Calculated properties

BaCa(CO3)2 (space group P321), F on O's site, site 6g at 0.18 0.65 0.18, in the growth that favours it most | r2SCAN with HSE06 band edges | defect formation energy E^f for a mid-gap Fermi level: 2.24 eV
Ti2Pd2AlSb (space group I-42d), Se on Sb's site, in the growth that favours it most | r2SCAN with HSE06 band edges (remark: further charges may be stable) | defect formation energy E^f for a mid-gap Fermi level: 1.56 eV
K2NiF4-type Ca2SiO4 (space group I4/mmm), F on O's site, site 4e at 0 0 0.16, in the growth that favours it most | r2SCAN with HSE06 band edges (remark: further charges may be stable) | defect formation energy E^f for a mid-gap Fermi level: 0.17 eV
rhombohedral Ca<sub>3</sub>SiO<sub>5</sub>, Ca-site vacancy, site 9b at 0.17 0.83 0.78, in the growth that favours it most | r2SCAN with HSE06 band edges (remark: The perfect crystal gains by a distortion that a defect or a carrier set off in another calculation, so it is probably unstable at 0 K, and these numbers are for the undistorted form) | defect formation energy E^f for a mid-gap Fermi level: 0.07 eV
Al<sub>3</sub>GaN<sub>4</sub> (space group Pmn2<sub>1</sub>, #31), interstitial H, in the growth that favours it most | r2SCAN with HSE06 band edges | defect formation energy E^f for a mid-gap Fermi level: 2.36 eV
Sn<sub>2</sub>Zn<sub>2</sub>As<sub>3</sub>N (space group C2, #5), Tb on the Zn site, in equilibrium with the phases into which the crystal would decompose | r2SCAN with HSE06 band edges | defect formation energy E^f for a mid-gap Fermi level: 1.72 eV
rutile SnO<sub>2</sub> (space group P4<sub>2</sub>/mnm, #136), Ce on the Sn site, in the growth that favours it most | r2SCAN with HSE06 band edges | defect formation energy E^f for a mid-gap Fermi level: 1.42 eV
MgSr<sub>2</sub>Sb<sub>2</sub> (space group Cmc2<sub>1</sub>, #36), O on the Sb site, site 4a at 0 0.17 0.74, in the growth that favours it most | r2SCAN+rVV10 with HSE06 band edges | defect formation energy E^f for a mid-gap Fermi level: 2.14 eV
Ga4SnS7 (space group Pc), S on Sn's site, in the growth that favours it most | r2SCAN with HSE06 band edges | defect formation energy E^f for a mid-gap Fermi level: 1.85 eV
HP2-SiS2 (space group P21/c), S on Si's site, site 4e at 0.2 0.13 0.66, in the growth that favours it most | r2SCAN with HSE06 band edges | defect formation energy E^f for a mid-gap Fermi level: 2.28 eV
Al<sub>2</sub>K<sub>3</sub>As<sub>3</sub> (space group P2<sub>1</sub>/m, #11), Si on the Al site, in the growth that favours it most | r2SCAN+rVV10 with HSE06 band edges | defect formation energy E^f for a mid-gap Fermi level: 0.83 eV
SnPt<sub>2</sub>S<sub>6</sub> (space group C2/m, #12), Pt-site vacancy, in the growth that favours it most | r2SCAN+rVV10 with HSE06 band edges | defect formation energy E^f for a mid-gap Fermi level: 2.91 eV
LaPS4 (space group I41/acd), interstitial Li, in the growth that favours it most | r2SCAN+rVV10 with HSE06 band edges (remark: further charges may be stable) | defect formation energy E^f for a mid-gap Fermi level: 0.26 eV
Co<sub>3</sub>YO<sub>6</sub> (space group C2/m, #12), interstitial H, in equilibrium with the phases into which the crystal would decompose | r2SCAN with HSE06 band edges | defect formation energy E^f for a mid-gap Fermi level: 1.72 eV
Mg3Al2Si3O12 (space group Ia-3d), O vacancy, in the growth that favours it most | r2SCAN with HSE06 band edges (remark: further charges may be stable) | defect formation energy E^f for a mid-gap Fermi level: 1.07 eV
WCu<sub>2</sub>O<sub>4</sub> (space group P-1, #2), O self-interstitial, in the growth that favours it most | r2SCAN with HSE06 band edges (remark: further charges may be stable) | defect formation energy E^f for a mid-gap Fermi level: 0.87 eV
Cd<sub>2</sub>Ge<sub>2</sub>As<sub>3</sub>P (space group C2, #5), As-site vacancy, site 4c at 0.25 0.26 0.72, in the growth that favours it most | r2SCAN+rVV10 with HSE06 band edges (remark: further charges may be stable) | defect formation energy E^f for a mid-gap Fermi level: 1.57 eV
SnHgCu<sub>2</sub>Te<sub>2</sub>Se<sub>2</sub> (space group C2, #5), interstitial H, in the growth that favours it most | r2SCAN+rVV10 with HSE06 band edges | defect formation energy E^f for a mid-gap Fermi level: 1.40 eV
zincblende GeSi (space group F-43m, #216), B on the Ge site, in the growth that favours it most | r2SCAN with HSE06 band edges | defect formation energy E^f for a mid-gap Fermi level: 0.59 eV
Ba<sub>8</sub>Al<sub>10</sub>O<sub>41</sub>B<sub>12</sub> (space group P-1, #2), interstitial H, in the growth that favours it most | r2SCAN with HSE06 band edges | defect formation energy E^f for a mid-gap Fermi level: 1.11 eV
UPbO<sub>4</sub> (space group Pbcm, #57), O-site vacancy, site 8e at 0.3 0.09 0.58, in the growth that favours it most | r2SCAN with HSE06 band edges (remark: further charges may be stable) | defect formation energy E^f for a mid-gap Fermi level: 0.68 eV
BaSn2O3 (space group C2/c), interstitial H, in the growth that favours it most | r2SCAN with HSE06 band edges | defect formation energy E^f for a mid-gap Fermi level: 1.09 eV
Cd<sub>4</sub>SeS<sub>3</sub> (space group R3m, #160), S-site vacancy, site 3a at 0 0 0.56, in the growth that favours it most | r2SCAN+rVV10 with HSE06 band edges (remark: further charges may be stable) | defect formation energy E^f for a mid-gap Fermi level: 1.36 eV
Pt<sub>2</sub>PdMgO<sub>6</sub> (space group Cmmm, #65), Li on the Mg site, in equilibrium with the phases into which the crystal would decompose | r2SCAN with HSE06 band edges | defect formation energy E^f for a mid-gap Fermi level: 0.69 eV